DFT results

beta-V2O5 [P21/m] | HSE06+D3 | cell volume V 155.8 Å³ | number of formula units Z 2 | volume per atom 11.13 Å³
Fe2Y5S2 [Cmcm, no. 63] | DFT (r2SCAN) | unit cell volume (36 atoms) 794.9 Å³
Cs6K6Ge8Ta6Si4O45 [P1] | DFT (r2SCAN) | unit-cell volume (75 atoms) 1186 Å³
α-cristobalite silica [P4_12_12, no. 92] | PET-MAD-S 1.6+D3(BJ) (machine-learned potential) | cell volume V (Z = 4) 164.2 Å³
C8H18N2S4 [C2/m] | r2SCAN+D3(BJ) | unit-cell volume (Z = 2) 685.7 Å³
HfLi2P2 [P-3m1, no. 164] | HSE03 | volume of the conventional unit cell 83.52 Å³ | number of atoms in the cell 5
CdNaRb2Cl5 [Cmc2_1, no. 36] | r2SCAN+rVV10 | unit cell volume 1011 Å³ | number of formula units Z 4 | volume per atom 28.09 Å³
V2Nb3Ge3 [P6_3/mcm, no. 193] | DFT (r2SCAN) | conventional cell volume (16 atoms) 247.0 Å³ | volume per atom 15.44 Å³
In3Na3Te2Se4 [R3m, no. 160] | DFT (r2SCAN) | unit cell volume (hexagonal axes, Z = 3) 943.6 Å³
palladium diselenide [Pa-3, no. 205] | DFT (r2SCAN) | volume of the conventional unit cell 242.6 Å³ | number of formula units Z 4
Al4GaIn3Sb8 [Pm, no. 6] | DFT (r2SCAN) | cell volume V 503.8 Å³ | number of atoms in the cell 16
niobium dioxide [Pbca, no. 61] | DFT (r2SCAN) | conventional cell volume 262.3 Å³ | number of formula units Z 8
TiPb2O4 [I4/mmm, no. 139] | MACE-MPA-0 (machine-learned potential) | unit-cell volume 202.8 Å³ | number of formula units Z 2
GaZn7Ca2 [P-4m2, no. 115] | DFT (r2SCAN) | conventional cell volume (10 atoms) 185.7 Å³
CuCo2NbTi [P4_2/mnm, no. 136] | DFT-PBEsol | unit cell volume 264.4 Å³ | number of atoms in the cell 20
PbCd3STe3 [P3m1, no. 156] | BEEF-vdW | volume of the unit cell (Z = 1) 295.9 Å³
Zr(CN2)2 [Pbcn] | r2SCAN+rVV10 | unit cell volume 415.8 Å³ | number of atoms in the cell 28 | volume per atom 14.85 Å³
Al3Ir2La2 [C2/m, no. 12] | vdW-DF3-opt1 | conventional cell volume (14 atoms) 288.7 Å³
Ta3SbSe16I2 [F222, no. 22] | DFT-PBEsol | volume of the conventional unit cell (88 atoms) 2397 Å³
CdSr2Si [Amm2, no. 38] | PET-OMAD-S (machine-learned potential) | unit cell volume (Z = 2) 243.6 Å³
CdAg2SiSe2S2 [C2, no. 5] | r2SCAN+rVV10 | unit cell volume (Z = 2) 374.9 Å³ | volume per atom 23.43 Å³
magnesium sulfate [I-4, no. 82] | DFT-PBEsol | cell volume V (12 atoms) 208.0 Å³ | volume per atom 17.33 Å³
Sb2SeS2 [P21] | r2SCAN+rVV10 | unit cell volume (Z = 2) 281.9 Å³
titanium nitride [P-6m2, no. 187] | MACE-MPA-0 (machine-learned potential) | conventional cell volume (Z = 1) 19.54 Å³